Calculated properties

CsYTe₂ (No. 166); r²SCAN+rVV10, with polar phonons by Feynman's polaron; mass of the holes' large polaron 0.628 mₑ